First-principles data

Crystal, Space group, Theory, Remark, Total magnetic moment per formula unit [μB]
TaFe4Rh, F-43m, r2SCAN, -, 9.77
GaHfSe3, No. 164, r2SCANh, -, 0.00
La4Mg, No. 139, optB86b-vdW, -, 0.00
GeSiTe, No. 63, r2SCAN+D4, -, 0.00
FePt12Cu3, No. 123, r2SCAN, -, 4.74
U2SbN2, No. 139, r2SCAN, -, 3.0
LuFe4Al8, No. 139, PBE, -, 0.00
Mg9Ni4Al2O16, No. 123, r2SCAN+U, -, 0.00
RbBi2BrF6, No. 164, r2SCAN+rVV10, -, 0.00
LaCo2Sb2, No. 69, LDA, another spin order may be lower, 1.59
CeIrAl4, No. 63, r2SCAN, -, 0.84
Ba2FePbS6, No. 123, PBEsol, another spin order may be lower, 3.69